DFT results

At the rVV10 level, C<sub>4</sub>H<sub>3</sub>BrN<sub>2</sub> [P2<sub>1</sub>/c, monoclinic] shows a cell volume V of 483.2 Å³ and a number of atoms in the cell of 40.